Calculated properties

| Crystal | Space group | System | Theory | Metastable E_c − ε(2+/+) [eV] | Metastable E_c − ε(+/0) [eV] |
|---|---|---|---|---|---|
| 2H-MoS2 | P63/mmc | Re on Mo's site next to interstitial H | HSE06 hybrid DFT | 1.08 | 1.12 |